DFT results

Calculations on Zn3Co4Ti [I4/mmm] with r2SCAN meta-GGA yield an E_coh of 3.59 eV/atom, an electronic DOS g(EF) of 0.49 per eV per atom, a γ_band of 9.28 mJ/(mol K²) and a calculated density of 8.23 g/cc. Calculations on Au12Y2Si7 [P-3] with r2SCAN meta-GGA yield a distance to the convex hull of 100 meV atom⁻¹, an E_coh of 4.13 eV/atom, an electronic DOS g(EF) of 0.29 per eV per atom, a γ_band of 14.5 mJ/(mol K²), a calculated density of 11.99 g/cc and a formation energy per atom including spin-orbit coupling of -0.243 eV/atom. Calculations on Zr3Cu4Si2 [P-62m] with r2SCAN meta-GGA yield a lattice vibrational entropy at 50 K of 16.2 J/(mol K), a lattice vibrational entropy at 100 K of 72.9 J/(mol K), a lattice vibrational entropy at 200 K of 181.8 J/(mol K), a lattice vibrational entropy at 298 K of 261.0 J/(mol K), a lattice vibrational entropy at 600 K of 410.4 J/(mol K) and a lattice vibrational entropy at 1000 K of 522.9 J/(mol K). With r2SCAN meta-GGA, we obtain for VTiN [P4/nmm] a distance to the convex hull of 0.0 meV atom⁻¹, an E_coh of 6.06 eV/atom, an electronic DOS g(EF) of 0.43 per eV per atom, a γ_band of 3.06 mJ/(mol K²) and a calculated density of 5.69 g/cc. With PBEsol+DMFT, we obtain for YHfRuIr [I4/mmm] a Sommerfeld coefficient γ of 4.000 mJ/(mol K²). Calculations on Zn2Ir2CoFeTa2 [P-4m2] with r2SCAN meta-GGA yield a distance to the convex hull of 44 meV atom⁻¹, an E_coh of 5.70 eV/atom, an electronic DOS g(EF) of 0.41 per eV per atom, a γ_band of 7.76 mJ/(mol K²), a calculated density of 14.57 g/cc and a formation energy per atom including spin-orbit coupling of -0.394 eV/atom. With r2SCAN meta-GGA, we obtain for Sc2W3O12 (scandium tungstate) [Pbcn] a molar heat capacity at constant volume at 50 K of 76 J/(mol K), a molar heat capacity at constant volume at 100 K of 160 J/(mol K), a molar heat capacity at constant volume at 200 K of 262 J/(mol K), a molar heat capacity at constant volume at 298 K of 314 J/(mol K), a molar heat capacity at constant volume at 600 K of 382 J/(mol K) and a molar heat capacity at constant volume at 1000 K of 408 J/(mol K). With r2SCAN meta-GGA, we obtain for GaIn2Pd4Sr [R-3m] a distance to the convex hull of 93 meV atom⁻¹, an E_coh of 3.85 eV/atom, an electronic DOS g(EF) of 0.43 per eV per atom, a γ_band of 8.08 mJ/(mol K²) and a calculated density of 8.44 g/cc. Calculations on DyMnGe [Pnma] with r2SCAN meta-GGA yield a distance to the convex hull of 0.0 meV atom⁻¹, an electronic DOS g(EF) of 0.84 per eV per atom, a γ_band of 5.91 mJ/(mol K²), a calculated density of 8.14 g/cc and a net non-4f magnetic moment of 0.00 μB per formula unit. Calculations on Ga3Cr4Mo2C3 [C2/c] with r2SCAN meta-GGA yield a distance to the convex hull of 19 meV atom⁻¹, an E_coh of 4.82 eV/atom, an electronic DOS g(EF) of 0.52 per eV per atom, a γ_band of 14.6 mJ/(mol K²) and a calculated density of 7.44 g/cc. With r²SCAN, harmonic, we obtain for Sr5BaO6 [C2/m] an ω_upper/ω_lower of the lowest phonon gap (r2SCAN, 1 if none) of 1, a zero-point energy (r2SCAN) of 39.1 meV atom⁻¹ and a r2SCAN vibrational entropy at 298 K of 347 J/(mol K). Calculations on Li2O (lithium oxide) [P4_2/mnm] (element: O) with harmonic phonons in HSE06 (as a correction to r²SCAN's) yield an ω_upper/ω_lower of the lowest phonon gap (HSE06, 1 if none) of 1, a ZPE (HSE06) of 80.0 meV atom⁻¹, a vibrational contribution to the entropy at T = 298 K at the HSE06 level of 40.2 J/(mol K), a harmonic vibrational specific heat Cv at T = 298 K calculated with HSE06 of 52.2 J/(mol K), a HSE06 oxygen phonon band center of 382 cm⁻¹ and a ⟨F⟩_O (HSE06) of 161 N/m. When Li2O (cubic, Fm-3m) is measured, the standard entropy is 37.6 J/(mol K) (298.15 K). When Li2O (fluorite, Fm-3m) is measured, the heat capacity is 12.927 cal/(mol K) (298 K). Calculations on Y6As3P2Se [C2/m] with r2SCAN meta-GGA yield a distance to the convex hull of 9 meV atom⁻¹, an E_coh of 5.47 eV/atom, an electronic DOS g(EF) of 0.16 per eV per atom, a γ_band of 4.6 mJ/(mol K²) and a calculated density of 5.20 g/cc. Calculations on ordered CaPt3As0.5P0.5 [Pmmn] with r2SCAN meta-GGA yield a distance to the convex hull of 58 meV atom⁻¹, an E_coh of 5.29 eV/atom, an electronic DOS g(EF) of 0.34 per eV per atom, a γ_band of 3.95 mJ/(mol K²), a calculated density of 11.83 g/cc and a formation energy per atom including spin-orbit coupling of -0.794 eV/atom. With r²SCAN+rVV10, we obtain for AgBi2GeTe4 [P2/m] a distance to the convex hull of 98 meV atom⁻¹, an E_coh of 2.89 eV/atom, an electronic DOS g(EF) of 0.56 per eV per atom, a γ_band of 10.48 mJ/(mol K²), a calculated density of 7.89 g/cc and a formation energy per atom including spin-orbit coupling of -0.081 eV/atom. With r²SCAN+U, we obtain for Cr2Ca3Si3O12 [Ia-3d] a molar heat capacity at constant volume at 50 K of 20 J/(mol K), a molar heat capacity at constant volume at 100 K of 98 J/(mol K), a molar heat capacity at constant volume at 200 K of 248 J/(mol K), a molar heat capacity at constant volume at 298 K of 338 J/(mol K), a molar heat capacity at constant volume at 600 K of 444 J/(mol K) and a molar heat capacity at constant volume at 1000 K of 478 J/(mol K). With r2SCAN meta-GGA, we obtain for D019 Mn3Ga [P63/mmc] a lattice vibrational entropy at 50 K of 8.8 J/(mol K), a lattice vibrational entropy at 100 K of 38.8 J/(mol K), a lattice vibrational entropy at 200 K of 92.8 J/(mol K), a lattice vibrational entropy at 298 K of 129.2 J/(mol K), a lattice vibrational entropy at 600 K of 196.8 J/(mol K) and a lattice vibrational entropy at 1000 K of 247.2 J/(mol K). With r2SCAN meta-GGA, we obtain for Cu2Pt5Ni2 [C2/m] a distance to the convex hull of 61 meV atom⁻¹, an E_coh of 5.15 eV/atom, an electronic DOS g(EF) of 1.04 per eV per atom, a γ_band of 22.05 mJ/(mol K²), a calculated density of 16.52 g/cc and a formation energy per atom including spin-orbit coupling of -0.085 eV/atom. With a learned potential, harmonic, on a structure that the potential relaxed and DFT didn't, we obtain for Sn2Ti5Cu7Na14O28 [C2/m] an ω_upper/ω_lower of the lowest phonon gap (MLIP, 1 if none) of 1, a vibrational zero-point energy calculated with a machine learning force field of 61.3 meV atom⁻¹ and a vibrational contribution to the entropy at T = 298 K (ML potential) of 1081 J/(mol K). Calculations on La3CoAl3Si2 [P-62m] with r2SCAN meta-GGA yield a distance to the convex hull of 97 meV atom⁻¹, an E_coh of 4.65 eV/atom, an electronic DOS g(EF) of 0.31 per eV per atom, a γ_band of 6.57 mJ/(mol K²) and a calculated density of 5.20 g/cc. With r2SCAN meta-GGA, we obtain for Hf2MgSc2 [P-3m1] a distance to the convex hull of 32 meV atom⁻¹, an E_coh of 4.49 eV/atom, an electronic DOS g(EF) of 0.65 per eV per atom, a γ_band of 7.65 mJ/(mol K²), a calculated density of 6.67 g/cc and a formation energy per atom including spin-orbit coupling of 0.010 eV/atom. With r2SCAN meta-GGA, we obtain for In6Sr5 [P-6m2] a distance to the convex hull of 79 meV atom⁻¹, an E_coh of 2.62 eV/atom, an electronic DOS g(EF) of 0.46 per eV per atom, a γ_band of 12.0 mJ/(mol K²) and a calculated density of 5.13 g/cc. With r2SCAN meta-GGA, we obtain for Ga4PdRh2Sr [R-3m] a distance to the convex hull of 93 meV atom⁻¹, an E_coh of 4.15 eV/atom, an electronic DOS g(EF) of 0.42 per eV per atom, a γ_band of 8.00 mJ/(mol K²) and a calculated density of 7.79 g/cc. Calculations on AgCu4Pd [Cmmm] with r2SCAN meta-GGA yield a distance to the convex hull of 58 meV atom⁻¹, an E_coh of 3.77 eV/atom, an electronic DOS g(EF) of 0.28 per eV per atom, a γ_band of 3.90 mJ/(mol K²) and a calculated density of 9.97 g/cc. With PBEsol+DMFT, we obtain for CuCoTi [I4mm] (ε_biax = +0.8% in the (001) plane) a Sommerfeld coefficient γ of 10.788 mJ/(mol K²). With r2SCAN meta-GGA, we obtain for LaBa8 [I4/mmm] a distance to the convex hull of 54 meV atom⁻¹, an E_coh of 2.19 eV/atom, an electronic DOS g(EF) of 0.85 per eV per atom, a γ_band of 18.00 mJ/(mol K²) and a calculated density of 3.64 g/cc. With r²SCAN+U, we obtain for InNiBi2O6 [Pc] a molar heat capacity at constant volume at 50 K of 44 J/(mol K), a molar heat capacity at constant volume at 100 K of 102 J/(mol K), a molar heat capacity at constant volume at 200 K of 178 J/(mol K), a molar heat capacity at constant volume at 298 K of 210 J/(mol K), a molar heat capacity at constant volume at 600 K of 238 J/(mol K) and a molar heat capacity at constant volume at 1000 K of 245 J/(mol K). Calculations on TaNiSr2O6 [Fm-3m] with r²SCAN+U yield a distance to the convex hull of 32 meV atom⁻¹, an electronic DOS g(EF) of 0.12 per eV per atom, a γ_band of 2.9 mJ/(mol K²), a calculated density of 7.00 g/cc and a formation energy per atom including spin-orbit coupling of -2.790 eV/atom. With DFT (PBEsol), we obtain for NbNaO2 [P6_3/mmc] a lowest optical-branch frequency at the BZ center (negative for an imaginary mode) of 59.82 cm⁻¹, an orientation-averaged linear thermal expansion coefficient αL(300 K) of 9.484 ×10⁻⁶ K⁻¹, an α⊥c(300 K) of 7.227 ×10⁻⁶ K⁻¹, a c-axis coefficient of thermal expansion (CTE) at 300 K of 14.00 ×10⁻⁶ K⁻¹, a Grüneisen constant γ at 300 K of 1.469 and a constant-pressure heat capacity (Cp) at 300 K of 78.32 J/(mol K). Calculations on TaNbMn2 [Fm-3m] with r2SCAN meta-GGA yield an E_coh of 5.26 eV/atom, an electronic DOS g(EF) of 0.30 per eV per atom, a γ_band of 2.80 mJ/(mol K²), a calculated density of 11.25 g/cc and a formation energy per atom including spin-orbit coupling of -0.061 eV/atom. Calculations on Ni2B (dinickel boride) [I4/mcm] with PBEsol+DMFT yield a Sommerfeld coefficient γ of 5.523 mJ/(mol K²). Calculations on Ga6PtPdBa2 [R-3m] with r2SCAN meta-GGA yield a distance to the convex hull of 49 meV atom⁻¹, an E_coh of 3.71 eV/atom, an electronic DOS g(EF) of 0.22 per eV per atom, a γ_band of 5.3 mJ/(mol K²), a calculated density of 7.37 g/cc and a formation energy per atom including spin-orbit coupling of -0.616 eV/atom.